Computed values

Crystal & Symmetry & Method & Largest sphere-integrated spin magnetic moment [μB] & avg. spin splitting (VBM − 1 eV to VBM) [eV] & Mean spin splitting ⟨ΔE$_s$⟩ of the empty bands (lowest 1 eV) [eV] & E(best non-AM order) − E(best AM order) [meV per magnetic atom] \\
\hline
CaFeTi(PO$_4$)$_3$ & R3c, No. 161 & r2SCAN+U & 4.03 & 0.006 & 0.003 & 6.1 \\